{"formula": "Cs2AgRhF6", "sg": "Fm-3m", "xc": "SevenNet-0 (machine-learned potential)", "unit cell volume [Å³]": 731.6, "number of atoms in the cell": 40}
{"formula": "Ba2PI", "sg": "R-3m, No. 166", "xc": "LDA", "unit cell volume (hexagonal axes) [Å³]": 452.2, "number of formula units Z": 3}
{"formula": "NaLuBi2O6", "sg": "R3, No. 146", "xc": "r²SCAN", "volume of the conventional unit cell (hexagonal axes) [Å³]": 439.8, "number of formula units Z": 3}
{"formula": "Hf2Pt2AlSb", "sg": "I-42d, No. 122", "xc": "r²SCAN", "conventional cell volume (24 atoms) [Å³]": 492.0}
{"formula": "Ru2SeS3", "sg": "P21, No. 4", "xc": "r²SCAN", "unit cell volume (12 atoms) [Å³]": 187.3}
{"formula": "calcite-type VBO3", "sg": "R-3c", "xc": "r2SCAN+U", "unit cell volume (hexagonal axes, Z = 6) [Å³]": 270.0, "volume per atom [Å³]": 9.000}
{"formula": "AlB4N4Sb", "sg": "Cm, No. 8", "xc": "rev-vdW-DF2", "volume of the unit cell [Å³]": 274.1, "number of formula units Z": 2}
{"formula": "Tl3MnFeS4", "sg": "P1, No. 1", "xc": "r²SCAN", "cell volume V (Z = 1) [Å³]": 241.7}
{"formula": "SnGeS2Se2", "sg": "Cm", "xc": "PET-MAD-S 1.6+D3(BJ) (machine-learned potential)", "unit cell volume [Å³]": 273.2, "number of atoms in the cell": 12}
{"formula": "RuOs3Al4", "sg": "Im-3m", "xc": "LAK", "conventional cell volume [Å³]": 218.0, "number of formula units Z": 2, "volume per atom [Å³]": 13.62}
{"formula": "GeVO4", "sg": "I41md", "xc": "r²SCAN", "unit cell volume (Z = 4) [Å³]": 229.2, "volume per atom [Å³]": 9.550}
{"formula": "TiPdAl", "sg": "P63/mmc, No. 194", "xc": "GGA-PBEsol", "unit cell volume (Z = 2) [Å³]": 89.55}
{"formula": "LaPtAl3", "sg": "I4mm, No. 107", "xc": "sX-LDA", "conventional cell volume (10 atoms) [Å³]": 197.1, "volume per atom [Å³]": 19.71}
{"formula": "MnGeO4", "sg": "Pmn21, No. 31", "xc": "r2SCAN+U", "unit-cell volume [Å³]": 111.5, "number of formula units Z": 2}
{"formula": "C6O2N4F6", "sg": "P21/c", "xc": "r2SCAN+rVV10", "volume of the unit cell [Å³]": 416.2, "number of formula units Z": 2}
{"formula": "WMo3Se4Te4", "sg": "Cm, No. 8", "xc": "rVV10", "conventional cell volume (24 atoms) [Å³]": 570.8}